First-principles data

Compound & Space group & System & Functional & Result & observed \\
\hline
MoO$_{2}$ & #62 & - & r2SCAN+U & calculated least direct gap 0.74 eV & - \\
Pt$_{4}$SiH$_{2}$ & #123 & - & GGA-PBEsol & energy of formation -0.19 eV/atom & - \\
low cristobalite (SiO$_{2}$) & - & neutral Va$_{\mathrm{Si}}$ center, calculated in a cell of 24 atoms & PBE0@PBE & calculated widest gap near the Fermi level 3.710 eV; calculated gap between filled and empty levels 2.900 eV; net spin moment of the cell 4 μB; largest spin moment on one atom 0.566 μB & undoped SiO2 (phase not stated): band gap = 8.6 eV (bulk) \\
Bi₂Ir & No. 162 & - & r²SCAN & density 12.97 g/cm³; energy above competing phases 100 meV/atom; cohesive energy 3.85 eV/atom; states at Fermi level 0.54 per eV per atom & - \\